We ran PET-OMat-S (machine-learned potential) on Ag₂PbS₃ [Cc, monoclinic] and found that its unit cell volume (Z = 4) is 623.1 Å³. We ran r2SCAN+rVV10 on Bi2TeS2 [R3m] and found that its unit cell volume (hexagonal axes) is 432.0 Å³, its number of formula units Z is 3 and its volume per atom is 28.80 Å³. We ran r2SCAN on Ca₅Pd₂ [C2/c, monoclinic] and found that its unit cell volume is 842.5 Å³, its number of atoms in the cell is 28 and its volume per atom is 30.09 Å³. We ran r2SCAN on Hf3ON [R3c] and found that its unit cell volume (hexagonal axes) is 415.2 Å³ and its number of formula units Z is 6. When In₃SbSe₃Te₃ [Pm, monoclinic] is calculated with r2SCAN+rVV10, the unit cell volume is 285.9 Å³ and the number of formula units Z is 1. We ran EAM (force field) on W₅Mo₂ [Fmmm, orthorhombic] and found that its unit cell volume is 443.7 Å³, its number of formula units Z is 4 and its volume per atom is 15.84 Å³. When Hg4Cd3Se2Te5 [R3m] is calculated with SOGGA, the unit cell volume (hexagonal axes, 42 atoms) is 1357 Å³. When Pt2PdTe3Se3 [P31m] is calculated with r2SCAN+D3(BJ), the unit cell volume (Z = 1) is 200.4 Å³. When Mn₂CuSi₄ [Cmcm, orthorhombic] is calculated with PBE, the unit cell volume (28 atoms) is 335.2 Å³. We ran HSE06 on Nb4Al3 [P6/mmm] and found that its unit cell volume (Z = 1) is 115.5 Å³. We ran r2SCAN+rVV10 on CuBSeS [Cc, monoclinic] and found that its unit cell volume is 244.3 Å³ and its number of formula units Z is 4. We ran HSE06 on MgSn2O5 [P-1] and found that its unit cell volume (Z = 2) is 188.6 Å³. When α-rhombohedral B is calculated with PET-OMat-S (machine-learned potential), the unit cell volume (hexagonal axes, 36 atoms) is 260.2 Å³. We ran PBE+U on Eu₂SmGa₁₁ [C2/m, monoclinic] and found that its unit cell volume (Z = 2) is 580.7 Å³. When ZrNbCGa [P-3m1] is calculated with r2SCAN, the unit cell volume (8 atoms) is 125.5 Å³ and the volume per atom is 15.68 Å³. When ScZrAs₂ [R-3m, rhombohedral] is calculated with r2SCAN, the unit cell volume (hexagonal axes) is 244.1 Å³, the number of formula units Z is 3 and the volume per atom is 20.34 Å³.